{"compound": "chromium diantimonide (CrSb₂)", "space_group": "C2/c", "method": "r2SCAN", "unit cell volume (12 atoms) [Å³]": 305.9}
{"compound": "Al2 Ca1 Ge2", "space_group": "P3̄m1", "method": "PBEsol", "conventional cell volume (5 atoms) [Å³]": 105.7}